Simulation summary

At the MS-PBEl level, SrNiSi [P4/nmm] shows a volume of the unit cell of 143.0 Å³, a number of formula units Z of 2 and a volume per atom of 23.84 Å³.
According to r²SCAN, NbMoCN [R3m] has a volume of the unit cell (hexagonal axes, Z = 3) of 129.7 Å³ and a volume per atom of 10.81 Å³.
According to MACE-MPA-0 (machine-learned potential), strontium peroxide (SrO<sub>2</sub>) [Immm] has a volume of the unit cell (Z = 2) of 94.16 Å³.
According to r²SCAN, Hf<sub>4</sub>AgIn [Cmmm] has a volume of the unit cell of 254.0 Å³ and a number of atoms in the cell of 12.
At the GGA-PBEsol level, Al<sub>2</sub>SiO<sub>5</sub> [Cmcm] shows a volume of the unit cell of 297.2 Å³, a number of atoms in the cell of 32 and a volume per atom of 9.286 Å³.
At the SG4 level, Mg<sub>2</sub>HgZn<sub>5</sub>Te<sub>8</sub> [P3m1] shows a volume of the unit cell (16 atoms) of 479.0 Å³.
At the GGA-PBE level, Ba2B10O17 [P-1] (remark: it relaxed far from the starting structure) shows a volume of the unit cell (58 atoms) of 653.7 Å³.
According to PBE+D3(BJ), Sb<sub>8</sub>Se<sub>5</sub>STe<sub>6</sub> [P1] has a volume of the unit cell of 577.5 Å³ and a number of atoms in the cell of 20.
At the r²SCAN level, Pb4S7O [R3] shows a volume of the unit cell (hexagonal axes) of 928.3 Å³ and a number of atoms in the cell of 36.
At the GGA-PBEsol level, BeSnGe2P4 [I-4] shows a volume of the unit cell of 325.7 Å³, a number of atoms in the cell of 16 and a volume per atom of 20.36 Å³.
According to PET-OMAD-S (machine-learned potential), B5N3P2 [Cm] has a volume of the unit cell (Z = 2) of 198.4 Å³.
At the PET-OMat-S (machine-learned potential) level, ScTiSi [P4/nmm] shows a volume of the unit cell of 109.0 Å³, a number of formula units Z of 2 and a volume per atom of 18.17 Å³.
At the MS1 level, LaW<sub>2</sub>Ge<sub>2</sub>C [P4/mmm] shows a volume of the unit cell of 100.5 Å³ and a number of formula units Z of 1.
At the r²SCAN level, titanium phosphide (TiP) [P-6m2] shows a volume of the unit cell (Z = 1) of 31.67 Å³.
At the PET-OMat-S (machine-learned potential) level, WRuN<sub>2</sub> [Pmm2] shows a volume of the unit cell (4 atoms) of 44.39 Å³.
According to r²SCAN, In<sub>2</sub>HfSiO<sub>7</sub> [Cm] has a volume of the unit cell of 297.6 Å³ and a number of atoms in the cell of 22.